DFT results

Compound  Symmetry  Method  Result
Hg1 Sc2 Zr1  #123  DFT-PBEsol  unit cell volume (Z = 1) 86.97 Å³; volume per atom 21.74 Å³
Ba1 Li2 Mg2 Si2  #166  DFT (r2SCAN)  cell volume V (hexagonal axes) 472.3 Å³; number of formula units Z 3
cubic double perovskite Ba2ScTaO6  -  DFT-PBEsol  unit cell volume (Z = 4) 549.5 Å³; volume per atom 13.74 Å³
Ga3 Ge1  #225  DFT (r2SCAN)  unit-cell volume (16 atoms) 296.1 Å³; volume per atom 18.51 Å³